Computed values

KCmCl4 [P-1]
functional: r2SCAN+rVV10
energy above hull: 28 meV/atom
cohesive energy: 4.25 eV/atom
density: 4.26 g/cm³
net moment: 0.00 μB per formula unit
formation energy with spin-orbit coupling: -2.513 eV/atom

P2Se [Cm]
functional: r2SCAN+rVV10
energy above hull: 76 meV/atom
cohesive energy: 3.24 eV/atom
density: 3.12 g/cm³